| compound | symmetry | theory | mean Grüneisen parameter at 300 K by PBEsol | thermal pressure coefficient at 300 K by PBEsol [MPa/K] | thermal expansion along a at 300 K by PBEsol [10⁻⁶/K] | thermal expansion along b at 300 K by PBEsol [10⁻⁶/K] | thermal expansion along c at 300 K by PBEsol [10⁻⁶/K] |
|---|---|---|---|---|---|---|---|
| hexagonal PRhY | No. 194 | PBEsol, quasi-harmonic to first order | 1.38 | 2.99 | 6.0 | 6.0 | 12.0 |